Within r2SCAN meta-GGA, Hf5In3 (P4/mmm) is found to have a cell volume V of 174.8 Å³ and a number of atoms in the cell of 8. Within r2SCAN meta-GGA, the Ba-Sr-Pd-Au compound Ba3SrPd2Au (R3m, No. 160) is found to have a cell volume (hexagonal axes, 21 atoms) of 695.0 Å³. Within HSE06 hybrid DFT, Ca1 K6 Pb1 S12 Sc4 (P-1, No. 2) is found to have a unit cell volume of 576.7 Å³ and a number of formula units Z of 1. ordered AlP0.5As0.5 (P4/mmm, No. 123) was studied in r2SCAN meta-GGA, where its unit cell volume (4 atoms) equals 68.40 Å³ and its volume per atom equals 17.10 Å³. Within r2SCAN meta-GGA, Ba3CrO5 (I4/mcm) is found to have a conventional cell volume of 621.7 Å³ and a number of atoms in the cell of 36. Within MACE-MPA-0 (machine-learned potential), ordered Ba0.5Ca0.5TiO3 (P4mm, No. 99) is found to have a volume of the unit cell of 128.9 Å³ and a number of atoms in the cell of 10. francium rubidium hydride (FrRb3H4) (I4/mmm, No. 139) was studied in r2SCAN+rVV10, where its unit-cell volume (16 atoms) equals 451.8 Å³. strontium molybdenum tin arsenide (SrMo2SnAs6) (P-1, No. 2) was studied in r2SCAN meta-GGA, where its unit cell volume (80 atoms) equals 1738 Å³. Within SevenNet-0 (machine-learned potential), Cu2 In2 O3 S1 (Cm, No. 8) is found to have a unit-cell volume of 240.9 Å³, a number of atoms in the cell of 16 and a volume per atom of 15.06 Å³. rubidium silver neptunium selenide (RbAgNpSe3) (Cmcm, No. 63) was studied in r2SCAN+rVV10, where its volume of the unit cell (Z = 4) equals 677.0 Å³. Th5Pt2In4 (Pbam) was studied in r2SCAN meta-GGA, where its unit cell volume (22 atoms) equals 588.1 Å³. Within DFT (PBEsol), FeCo7 (Pmmm) is found to have a volume of the unit cell (Z = 1) of 83.86 Å³. Within SevenNet-l3i5 (machine-learned potential), rutile iridium oxide is found to have a unit cell volume (6 atoms) of 65.89 Å³. Al2 As2 In2 P1 Sb1 (Cm, No. 8) was studied in SevenNet-l3i5+D3(BJ) (machine-learned potential), where its volume of the unit cell equals 419.8 Å³ and its number of formula units Z equals 2. Within r2SCAN meta-GGA, magnesium lanthanum zirconium oxide (MgLa2ZrO6) (C2/m, No. 12) is found to have a unit cell volume (Z = 2) of 264.6 Å³ and a volume per atom of 13.23 Å³. Within r2SCAN meta-GGA, the Ti-Zn-Ga compound Ti3Zn2Ga (P4/mmm, No. 123) is found to have a unit cell volume of 91.51 Å³, a number of atoms in the cell of 6 and a volume per atom of 15.25 Å³. Within DFT-LDA, As4 Mg2 Si1 Sn1 (I-4, No. 82) is found to have a unit-cell volume of 395.0 Å³ and a number of formula units Z of 2. Within MACE-MPA-0 (machine-learned potential), tantalum niobium carbide (Ta3NbC4) (Cmmm, No. 65) is found to have a unit cell volume of 180.0 Å³ and a number of formula units Z of 2. At1 Ba1 Na1 O6 Sr1 (F-43m, No. 216) was studied in DFT (PBEsol), where its cell volume (Z = 4) equals 587.1 Å³. Within PET-MAD-S 1.6+D3(BJ) (machine-learned potential), At6 F3 La1 Sc2 (Cm, No. 8) is found to have a unit cell volume (Z = 2) of 677.0 Å³. the Ti-Nb-Cu compound Ti3NbCu2 (P4/mmm, No. 123) was studied in PET-OMat-S (machine-learned potential), where its unit cell volume equals 93.58 Å³ and its number of atoms in the cell equals 6. Within r2SCAN+D3(BJ), S4 Se2 Zr3 (C2/m, No. 12) is found to have a unit cell volume of 427.0 Å³ and a number of formula units Z of 2. dihafnium silicide (P-62m, No. 189) was studied in DFT-LDA, where its conventional cell volume equals 162.5 Å³ and its number of formula units Z equals 3. ordered In0.2Al0.8P (R3m, No. 160) was studied in r2SCAN meta-GGA, where its unit cell volume (hexagonal axes, 30 atoms) equals 643.8 Å³. Within r2SCAN meta-GGA, the Pd-V-Ga compound Pd2VGa (I4/mmm, No. 139) is found to have a unit cell volume of 116.2 Å³ and a number of atoms in the cell of 8. Within r2SCAN+rVV10, barium tungsten oxide (Ba3W2O9) (R-3c, No. 167) is found to have a volume of the conventional unit cell (hexagonal axes) of 1226 Å³ and a number of formula units Z of 6. Within r2SCAN+D4, (SeCl3)(SO3Cl) (P21) is found to have a unit cell volume of 399.6 Å³ and a number of formula units Z of 2. KYS2 (R-3m) was studied in DFT (PBE), where its volume of the conventional unit cell (hexagonal axes) equals 314.1 Å³ and its number of atoms in the cell equals 12. Within DFT (PBEsol), the Ru-Ni compound Ru3Ni (P4/mmm, No. 123) is found to have a volume of the conventional unit cell of 50.75 Å³ and a number of formula units Z of 1. MgHg2Be2Te5 (Imm2) was studied in r2SCAN meta-GGA, where its conventional cell volume (Z = 2) equals 593.8 Å³. zinc aluminum selenide (I-42m, No. 121) was studied in PET-MAD-S 1.6+D3(BJ) (machine-learned potential), where its conventional cell volume (Z = 2) equals 329.1 Å³. Within rev-vdW-DF2, boron arsenide (P63/mmc, No. 194) is found to have a cell volume V of 73.41 Å³, a number of formula units Z of 2 and a volume per atom of 18.35 Å³.